Computed values

Formula; Space group; Method; Remark; Magnetic moment per formula unit [μB]
Y2TiAl3; R-3m; r²SCAN; -; 0.00
TbMnO3 (terbium manganese oxide); Pnma; optB86b-vdW; "in its own antiferromagnetic order; 4f moments left out"; 0.00
LiMnP; P42/mmc; HSE06+D3; -; 0.00
Co2VTe3; P21/m; r2SCAN+rVV10; -; 0.00
inverse Heusler Mn2CoSi; -; optB88-vdW; -; 2.99
WNb2Co; R-3m; r²SCAN; another spin order may be lower; 1.40
Ag16ScGa15Se24S8; P1; HSE06; -; 0.00
Rb2LaCeTe4 (rubidium lanthanum cerium telluride); P2/m; r2SCAN+rVV10; -; 0.00
ScVO4 (scandium vanadium oxide); C2/c; r2SCAN+rVV10; -; 0.00
Na2NiTe2 (sodium nickel telluride); C2/m; r2SCAN+rVV10; -; 0.00
intermetallic Ti2Rh5Sn; Pbam; r2SCAN+rVV10; -; 0.00
Ni3InP5; P2/m; r2SCAN+rVV10; -; 0.00
intermetallic BaTb2Rh3Ir3; P-3m1; r²SCAN; 4f moments left out; 0.00
SiB2O5; P2_12_12_1; r²SCAN; -; 0.00
K3YIr2Te6 (potassium yttrium iridium telluride); C2/m; r2SCAN+rVV10; -; 0.00
Sr2CaTi3Si3; P63/mcm; r²SCAN; -; 0.00